Computed values

cubic Mn<sub>2</sub>CoSi (F-43m, #216) by DFT-r2SCAN => unit-cell volume (Z = 4) 197.3 Å³
D022 tantalum trialuminide (I4/mmm, #139) by MACE-MPA-0 (machine-learned potential) => cell volume (8 atoms) 122.3 Å³
ThCuPO (P4/nmm) by r2SCAN+rVV10 => unit cell volume 124.6 Å³, number of formula units Z 2
rock-salt tantalum carbide (Fm-3m, #225) by WC => cell volume 88.10 Å³, number of atoms in the cell 8, volume per atom 11.01 Å³
cubic LiPd<sub>2</sub>Sn (Fm-3m, #225) by MACE-MPA-0 (machine-learned potential) => cell volume 255.8 Å³, number of atoms in the cell 16
RhP (Pnma) by PET-OMAD-S (machine-learned potential) => volume of the conventional unit cell (8 atoms) 108.6 Å³
cubic AcOH (F-43m, #216) by TM => unit cell volume 202.7 Å³, number of atoms in the cell 12
PdNi3Si2 (P4mm) by DFT (LDA) => cell volume (Z = 1) 69.56 Å³
RaMg2Cl6 (P-31m) by r2SCAN+rVV10 => conventional cell volume (9 atoms) 250.2 Å³, volume per atom 27.80 Å³
trigonal MnZnSe<sub>2</sub> (P-3m1, #164) by DFT-PBEsol => unit cell volume (4 atoms) 74.67 Å³, volume per atom 18.67 Å³
LiFeS2 (I-42d) by DFT-r2SCAN => unit cell volume (16 atoms) 314.1 Å³, volume per atom 19.63 Å³
orthorhombic YZrNO<sub>2</sub> (Pmma, #51) by DFT-r2SCAN => unit cell volume 139.5 Å³, number of atoms in the cell 10
MgCdSi2As4 (I-4) by DFT-r2SCAN => volume of the conventional unit cell (16 atoms) 378.4 Å³, volume per atom 23.65 Å³
NbMo (Cmm2) by DFT-PBEsol => cell volume V 195.6 Å³, number of formula units Z 6
monoclinic Mn<sub>4</sub>CoNi<sub>3</sub>Ge<sub>4</sub> (Pm, #6) by DFT-r2SCAN => conventional cell volume 159.5 Å³, number of formula units Z 1, volume per atom 13.29 Å³
monoclinic In<sub>2</sub>GaAlAs<sub>2</sub>N<sub>2</sub> (Pm, #6) by DFT-PBE => unit cell volume 153.9 Å³, number of formula units Z 1, volume per atom 19.24 Å³